## Sc2ZnSi (space group P21/m)
DFT (r2SCAN) results
scandium 3d occupation number per atom: 1.9
Sc 3d-band center vs. EF (occupied states): -1.47 eV
zinc 3d occupation number per atom: 9.9
Zn 3d-band center vs. EF (occupied states): -7.34 eV
silicon 3p occupation number per atom: 3.7
Si 3p-band center vs. EF (occupied states): -2.56 eV

## Rh2Bi5 (space group C2/c)
r2SCAN+rVV10 results
density of electronic states at εF: 0.51 per eV per atom

## Fe2PaHfO8 (space group I-4m2, #119)
hybrid DFT (HSE06) results
theoretical Eg (one spin channel): 3.83 eV

## I4/mmm MoSi2(001) on R-3m KLaTe2(10-14)
r2SCAN+rVV10 results
remark: this method failed a lab check: work of separation
work of separation: 0.858 J/m^2

## CsK5At6 (space group C2/m)
r2SCAN+rVV10 results
distance to the convex hull: 14 meV atom⁻¹
mass density: 4.52 g/cm3
SOC-corrected formation energy: -1.383 eV atom⁻¹

## YReCo4 (space group F-43m, #216)
BEEF-vdW results
total magnetic moment per atom: 1.30 μB per atom

## Li2Cr2PaO7 (space group Cm, #8)
r2SCAN+U results
distance to the convex hull: 122 meV atom⁻¹
mass density: 5.84 g/cm3
SOC-corrected formation energy: -2.689 eV atom⁻¹

## NiRh2 (space group I4/mmm, #139), fixed IrRh2 cell
hybrid DFT (HSE06) results
theoretical electronic band gap: 0.00 eV

## Ru2Be3 (space group P4/mbm)
DFT (r2SCAN) results
main component Vzz of the EFG tensor at Ru: -5.77 ×10²¹ V/m²
(Vxx − Vyy)/Vzz at the Ru site: 0.67
absolute value of the nuclear quadrupole coupling constant of ruthenium: 64.2 MHz
max. NQR freq. (Ru): 17.9 MHz

## WTi2Se6 (space group P-31m)
hybrid DFT (HSE06) results
total magnetic moment per atom: 0.23 μB per atom

## ordered HgSe0.8S0.2 (space group R3m, #160)
r2SCAN+rVV10 results
enthalpy of formation: -0.22 eV atom⁻¹

## Ca2Cd2As3 (space group C2/m, #12)
DFT (r2SCAN) results
electron density-of-states effective mass: 0.34 m0
CB effective density of states at 300 K: 4.9e+18 cm^-3
splitting between the lowest and second-lowest conduction bands: 0.51 eV
effective mass of holes: 0.35 m0
mdh*: 0.91 m0
effective DOS Nv (T = 300 K): 2.2e+19 cm^-3

## MgCu2SiS4 (space group I-42m), +2.25% biaxial strain in the (001) plane
DFT (r2SCAN) results
static k value: 8.5

## barium hexatitanate (BaTi6O13) (space group P-1, #2), electrons as charge carriers
r2SCAN with spin–orbit coupling results
remark: The electrons are so heavy that they may hop rather than move in bands, which the calculation assumes
thermoelectric power at 600 K and a carrier density of 1e+18 cm⁻³: -791 uV/K
thermoelectric power at 600 K and a carrier density of 1e+19 cm⁻³: -592 uV/K
thermoelectric power at 600 K and a carrier density of 1e+20 cm⁻³: -394 uV/K
thermoelectric power at 600 K and a carrier density of 1e+21 cm⁻³: -196 uV/K

## BaCuScTe2Se (space group Cmcm, #63), V_Cu defect
hybrid DFT (HSE06) results
charge-state transition level (0/1-) referenced to the VBM: 0.01 eV
charge-state transition level (0/1-) under the CBM: 1.00 eV

## AlSb (space group F-43m), Hg substituting for Al, 1 in 27
PET-OMat-S (machine-learned potential) results
ΔE_sub: 0.82 eV